{"compound": "DyRh4Tl3", "space_group": "Im-3m", "method": "r2SCAN", "unit-cell volume [Å³]": 286.4, "number of atoms in the cell": 16, "volume per atom [Å³]": 17.90}
{"compound": "AgPbTe2", "space_group": "Fd-3m", "method": "r²SCAN+rVV10", "unit-cell volume (64 atoms) [Å³]": 1825, "volume per atom [Å³]": 28.51}
{"compound": "vacancy-ordered double perovskite Rb2SnCl6", "space_group": "Fm-3m", "method": "PET-OMat-S+D3(BJ) (machine-learned potential)", "unit-cell volume [Å³]": 1047, "number of atoms in the cell": 36, "volume per atom [Å³]": 29.08}
{"compound": "LiCuAl2", "space_group": "Fm-3m", "method": "r2SCAN", "unit-cell volume (16 atoms) [Å³]": 214.2, "volume per atom [Å³]": 13.39}
{"compound": "Cu2SeP", "space_group": "R-3m", "method": "MACE-MPA-0 (machine-learned potential)", "unit-cell volume (hexagonal axes, Z = 3) [Å³]": 190.1}
{"compound": "Sr3Mg2Ag7", "space_group": "R-3m", "method": "r2SCAN", "unit-cell volume (hexagonal axes, 36 atoms) [Å³]": 841.7, "volume per atom [Å³]": 23.38}
{"compound": "Ti4CN3", "space_group": "I4/mmm", "method": "r2SCAN", "unit-cell volume [Å³]": 154.2, "number of formula units Z": 2}
{"compound": "Cd2Y4Au4ZnAgIn6", "space_group": "Imm2", "method": "r2SCAN", "unit-cell volume [Å³]": 799.6, "number of formula units Z": 2}